DFT results

[r²SCAN+rVV10] ordered W0.25Mo0.75TeS (space group #187): average Bader volume of W = 13.7 Å^3, average Bader volume of Mo = 14.6 Å^3, average Bader volume of Te = 27.7 Å^3, average Bader volume of S = 22.5 Å^3
[r2SCAN] BaCaPdAg (space group R3m): ε″ (interband, 3 eV) = 5.7, ε″ (interband, 5 eV) = 2.9
[r2SCAN] Mn21Nb2C6 (space group #225): saturation magnetisation μ_0M_s = 0.48 T, spin polarization at EF = 16 %
[PBEsol] Au3Pd13 (space group #38): a = 7.810 Å, b = 7.830 Å, unit cell dimension c = 7.853 Å
[r2SCAN] YDyTb2N4 (space group #10): NN Dy–N separation = 2.45 Å, NN Y–N separation = 2.45 Å, NN Tb–N separation = 2.46 Å
[r²SCAN + SOC] GeRuS (space group #31) (remark: The undoped crystal's own electrons and holes change the coefficient by 10 μV/K or more up to 10¹⁸ per cm³ at 600 K and up to 10¹⁹ at 900 K, and the second set's often at heavier doping and lower temperature too. Those values, of which some even have their sign reversed, hang on the gap, and on giving electrons and holes the same relaxation time. r2SCAN usually makes a gap too narrow. HSE06 gives these bands a gap of 1.34 eV): intrinsic a-axis conductivity normalised by the relaxation time τ at 600 K = 0.0075 ×10¹⁸ per Ω m s, intrinsic a-axis conductivity normalised by the relaxation time τ at 900 K = 0.16 ×10¹⁸ per Ω m s, undoped electrical conductivity over relaxation time along the b axis at 600 K = 0.0056 ×10¹⁸ per Ω m s, undoped electrical conductivity over relaxation time along the b axis at 900 K = 0.11 ×10¹⁸ per Ω m s, σcc/τ at zero doping and T = 600 K = 0.010 ×10¹⁸ per Ω m s, σcc/τ at zero doping and T = 900 K = 0.18 ×10¹⁸ per Ω m s
[r2SCAN] dmitryivanovite (monocalcium aluminate), 600 K: median mean free path of heat carriers = 5.1 nm, κ-weighted median phonon speed = 3.2 km/s, median τph (heat carriers) = 1.7 ps
[r²SCAN and r²SCAN+rVV10] ScNaCl4 (space group #60): static relative permittivity = 6.5
[r2SCAN] Au3Rh2Hf3 (space group #189): reflectivity at 450 nm = 45 %, reflectivity at 550 nm = 44 %, reflectivity at 633 nm = 54 %, reflectivity at 650 nm = 54 %
[r2SCAN] Y3SbO7 (space group #63): a = 7.422 Å, b = 10.49 Å, unit cell dimension c = 7.462 Å
[r2SCAN] Ti6CO2 (space group Pnnm): principal component of the electric field gradient at the carbon site = -0.45 ×10²¹ V/m², carbon electric field gradient (EFG) asymmetry parameter = 0.25, principal component of the electric field gradient at the oxygen site = 0.41 ×10²¹ V/m², oxygen electric field gradient (EFG) asymmetry parameter = 0.65, magnitude of CQ(O) = 0.254 MHz, max. NQR freq. (O) = 0.071 MHz
[SevenNet-0 (machine-learned potential)] Nb3V3Ge2Si (space group #189): isotropic shear modulus μ (Hill approximation) = 39.51 GPa, Young's modulus E in the Hill approximation = 109.8 GPa, single-crystal elastic constant C11 = 230.8 GPa, single-crystal elastic constant C12 = 138.5 GPa, single-crystal elastic constant C13 = 149.0 GPa, single-crystal elastic constant C33 = 169.6 GPa